According to r2SCAN, Sc3Au2Zn2In2 in Cm has a DOS within ~0.2 eV of EF of 0.510 states/eV per atom, a modulus of rigidity (Hill average) of 45.65 GPa, an isotropic Young's modulus in the Voigt–Reuss–Hill (VRH) scheme of 117.8 GPa, a Poisson's ratio (Hill) of 0.290, a vL (polycrystal) of 4.268 km s⁻¹ and a polycrystalline transverse sound velocity of 2.321 km s⁻¹.

According to r2SCAN+rVV10, Ba₃Sb₂ in Pnma has an enthalpy of formation of -1.28 eV/atom. As measured, Ba3Sb2 (phase not stated) has a formation enthalpy of -733 kJ/mol.

According to PBEsol+DMFT, AuPd₂ in I4/mmm has a largest persistent d-electron local moment in the paramagnet of 0.094 μ_B, a largest unscreened (instantaneous) d-shell local moment of 0.682 μ_B and a mass enhancement m*/m of 1.175.

At the PBEsol level, LuCu6O8 in Fm-3m shows a frequency of the lowest Γ-point optical mode (negative values denote imaginary frequencies) of 102.1 cm-1.

At the r2SCAN+rVV10 level, MgZnBi in C2/m shows an average atomic basin volume of magnesium from Bader analysis of 7.6 Å3, an average atomic basin volume of zinc from Bader analysis of 23.5 Å3 and an average atomic basin volume of bismuth from Bader analysis of 43.4 Å3.

According to r2SCAN+rVV10, Ca₄As₂O(001) deposited on CaF₂(111) has a work of separation of 0.58 J/m², a shortest film–substrate distance of 2.26 angstrom and a dipole potential step across the interface of 0.52 eV.

At the r2SCAN+rVV10 level, Tl₃BSe₃ in P2₁/m shows an E_hull of 0.0 meV atom⁻¹, a cohesive energy (E_coh) of 3.45 eV/atom, a D_calc of 7.53 g/cc and a heat of formation with spin-orbit effects included of -0.322 eV/atom.

According to r2SCAN, TiCaBaO₄ in P2₁/m has a m*h,b of 1.4 m₀ and a hole effective mass along a of 15 m₀.

At the HSE06 with spin–orbit coupling level, Ge/Si0.84375Ge0.15625 on Ge0.96875Sn0.03125(001) shows a band offset CBM(Si₀.₈₄₃₇₅Ge₀.₁₅₆₂₅) − CBM(Ge) of -0.661 eV, a band offset VBM(Ge) − VBM(Si₀.₈₄₃₇₅Ge₀.₁₅₆₂₅) of 0.419 eV, a theoretical bandgap of Ge of 0.665 eV and a theoretical bandgap of Si₀.₈₄₃₇₅Ge₀.₁₅₆₂₅ of 0.423 eV.

At the r2SCAN level, Ti2GeC MAX phase in P63/mmc shows a D(EF) of 0.39 per eV per atom.

According to HISS, RhIrTiMg in F4̄3m has a frequency of the lowest Γ-point optical mode (negative values denote imaginary frequencies) of 205.1 cm-1.

According to r2SCAN with spin–orbit coupling, holes in Rb2PtF6 in P-3m1 (remark: The holes are so heavy that they may hop rather than move in bands, which the calculation assumes) has a peak thermoelectric power factor per relaxation time at room temperature of 2.6 ×10¹⁰ W/(m K² s), a peak thermoelectric power factor per relaxation time at 600 K of 1.5 ×10¹⁰ W/(m K² s) and a peak thermoelectric power factor per relaxation time at 900 K of 1.0 ×10¹⁰ W/(m K² s).